Computed values

Fe1 Ir4 Rh1 [Amm2] by GGA-PBEsol → cell volume V (12 atoms) 162.6 Å³
L11-ordered AuCu by optPBE-vdW → cell volume V (hexagonal axes) 93.51 Å³, number of atoms in the cell 6